When Au5Rb (P6/mmm) is calculated with r2SCAN meta-GGA, the energy above hull is 0.0 meV/atom, the cohesive energy is 3.19 eV/atom, the states at Fermi level is 0.22 per eV per atom, the unenhanced Sommerfeld coefficient is 3.12 mJ/(mol K²), the density is 13.47 g/cm³ and the formation energy with spin-orbit coupling is -0.209 eV/atom.